First-principles data

Compound & Space group & Case & Functional & Change in volume [%] \\
\hline
Ba2OsP2 & I4/mmm, #139 & under an applied pressure of 1 GPa & r2SCAN & -2.537 \\
CaGaSn & P6_3/mmc, #194 & under an applied pressure of 3 GPa & r2SCAN & -5.749 \\
Ti2CoAl5 & P4/mmm, #123 & under an applied pressure of 3 GPa & PBEsol & -2.278 \\
ScAl2N3 & P3m1, #156 & under an applied pressure of 16 GPa & r2SCAN & -7.338 \\
Co2Cu3In5 & P3m1 & at 12 GPa & r2SCAN & -11.65 \\
MgZnS2 & I-42d & at 2 GPa & r2SCAN & -2.719 \\
CsNaPH & P3m1, #156 & under an applied pressure of 2 GPa & r2SCAN & -9.812 \\
Na2La2SbCl5 & I4/mmm, #139 & under an applied pressure of 0.5 GPa & r²SCAN+D3(BJ) & -2.359 \\